{"formula": "Ti₅NbRu₆", "sg": "Immm", "xc": "r²SCAN", "mean Ti Bader volume [Å³]": 9.2, "mean Nb Bader volume [Å³]": 12.8, "mean Ru Bader volume [Å³]": 19.5}
{"formula": "RaTe2", "sg": "I4/mcm", "xc": "r²SCAN", "band gap E_g neglecting spin-orbit coupling (r2SCAN) [eV]": 0.87}
{"formula": "perovskite PrScO₃(100)/cubic ZnAl₂O₄(110) stack", "xc": "r2SCAN+rVV10 with HSE06 band edges", "remark": "4f levels left out", "VBM of PrScO₃ relative to ZnAl₂O₄ [eV]": 0.00, "CBM of PrScO₃ relative to ZnAl₂O₄ [eV]": 0.02}
{"formula": "Yb₂Cu₂In", "sg": "P4/mbm", "xc": "r²SCAN", "CIELAB lightness L*": 82, "CIELAB a*": 1, "CIELAB b*": 7, "CIELAB chroma C*": 7}